KGaTe₂ (#66) by mBJ -> mean electron mass 1.05 m_e
MnPt4Co5 (P4/m) by PET-OMat-S (machine-learned potential) -> energy of formation -0.1 eV/atom